| compound | space group | case | experimental value | functional | result |
|---|---|---|---|---|---|
| potassium protactinium uranium oxide K<sub>4</sub>PaU<sub>3</sub>O<sub>12</sub> | Im-3m | - | - | r2SCAN+U | zz component of the K electric-field-gradient tensor in its principal axis system 0.24 ×10²¹ V/m²; K quadrupolar asymmetry parameter η<sub>Q</sub> 0.00; absolute value of eQV_zz/h at the potassium nucleus 0.352 MHz; highest ν<sub>NQR</sub>(K) 0.176 MHz; zz component of the Pa electric-field-gradient tensor in its principal axis system 0.00 ×10²¹ V/m² |
| Nb-V-Au compound NbVAu | P-1 | - | - | r2SCAN meta-GGA | single-crystal elastic constant C45 24.5 GPa; single-crystal elastic constant C46 2.1 GPa; single-crystal elastic constant C56 -0.8 GPa |
| PbB<sub>2</sub>O<sub>3</sub>F<sub>2</sub> | P31m | T/K = 300 | - | r2SCAN meta-GGA | median mean free path of heat carriers 47 nm; median v<sub>g</sub> of heat-carrying phonons 2.7 km s⁻¹; median phonon scattering time for heat-carrying modes 18 ps |
| K<sub>3</sub>BAs<sub>2</sub> | C2/c | - | - | r2SCAN+rVV10 | single-crystal elastic constant C46 2.9 GPa |
| BaAg<sub>2</sub>SiSe<sub>4</sub> | I222 | - | - | r2SCAN+rVV10 | zz component of the Ag electric-field-gradient tensor in its principal axis system -12.2 ×10²¹ V/m²; Ag quadrupolar asymmetry parameter η<sub>Q</sub> 0.56; zz component of the Ba electric-field-gradient tensor in its principal axis system -3.33 ×10²¹ V/m²; Ba quadrupolar asymmetry parameter η<sub>Q</sub> 0.30; absolute value of eQV_zz/h at the barium nucleus 19.0 MHz; highest ν<sub>NQR</sub>(Ba) 9.65 MHz |
| wurtzite mercury(II) selenide | - | - | HgSe (sphalerite, F-43m): formation enthalpy = -59.413 kJ/mol (298 K) | r2SCAN+rVV10 | formation energy -0.23 eV per atom |
| Cd<sub>2</sub>ZnSe<sub>2</sub>S | Cmc2<sub>1</sub> | In<sub>Cd</sub>, optimal growth conditions for forming the defect | - | r2SCAN+rVV10 with HSE06 band edges | defect formation enthalpy with the Fermi energy at midgap -0.25 eV |
| manganese iron iodide Mn<sub>2</sub>FeI<sub>6</sub> | C2/m | - | - | r2SCAN+U+rVV10 | atomic volume 33.4 Å³/atom |